formula; symmetry; functional; result
SiGe15; P3m1, no. 156; DFT (LDA); "unit-cell volume 346.4 Å³; number of formula units Z 1"
SnSi6C; P3m1, no. 156; r2SCAN+SOC; "volume of the unit cell 153.9 Å³; number of atoms in the cell 8"
Mg2NiH4; I4_1/a, no. 88; DFT-r2SCAN; "cell volume 317.8 Å³; number of formula units Z 4"
FeZr2O5; Cmcm, no. 63; PBE+U; "volume of the unit cell 449.9 Å³; number of atoms in the cell 32"
Cs2RbAs; F-43m, no. 216; DFT-r2SCAN; "cell volume 661.4 Å³; number of atoms in the cell 16"
Co3RhSb8; P1, no. 1; DFT-r2SCAN; "unit cell volume 247.1 Å³; number of atoms in the cell 12"
Zn4Ni3Co2Se9; C2, no. 5; DFT-r2SCAN; conventional cell volume (Z = 2) 775.1 Å³
K2Tl2Al3F13; P-1, no. 2; r2SCAN+rVV10; "cell volume (Z = 1) 301.6 Å³; volume per atom 15.08 Å³"